Simulation summary

DFT-r2SCAN gives ZrNb2Si2 (P4/mbm) a zirconium electric field gradient (Vzz) of -4.17 ×10²¹ V/m², a Zr quadrupolar asymmetry parameter ηQ of 0.00, a magnitude of e²qQ/h at the Zr site of 17.8 MHz, a highest NQR transition frequency for Zr of 5.33 MHz, a niobium electric field gradient (Vzz) of 1.82 ×10²¹ V/m² and a Nb quadrupolar asymmetry parameter ηQ of 0.59.

r2SCAN+rVV10 gives C₁₄H₁₈N₂O₅Zn (C2/c) a shortest H–O distance of 0.99 Å, a shortest H–C distance of 1.08 Å, a shortest C–O distance of 1.25 Å, a C–C nearest-neighbor distance of 1.39 Å, a shortest N–C distance of 1.48 Å and a shortest Zn–O distance of 2.02 Å.

DFT-r2SCAN predicts that BCu₂NiS₄ (I4̄) has an average Bader charge of Cu of 0.60 e, an average Bader charge of Ni of 0.71 e, an average Bader charge of B of 1.60 e and an average Bader charge of S of -0.88 e.

DFT-HSE06 predicts that Lu₂S₂Te (R3̄m) has a calculated direct band gap of 3.58 eV and a calculated energy gap including spin-orbit interaction of 2.07 eV.